Simulation summary

| Crystal | Space group | System | Functional | Np Mössbauer shift δ (w.r.t. NpAl2) [mm/s] |
|---|---|---|---|---|
| La2Na3NpSe6 | #12 | neptunium-237 Mössbauer spectra | r2SCAN+rVV10 | 23 |
| Rb3NaNp2Te6 | C2/m | 237Np Mössbauer spectrum | r2SCAN+rVV10 | 4 |
| LaNpO8Y2 | #10 | neptunium-237 Mössbauer spectra | r²SCAN | -68 |